Computed values

crystal  symmetry  functional  site-projected moment m(Ce), neglecting Pm-4f moments [Bohr magnetons]
Tl4CePm3S8  R-3m  r²SCAN+rVV10  0.99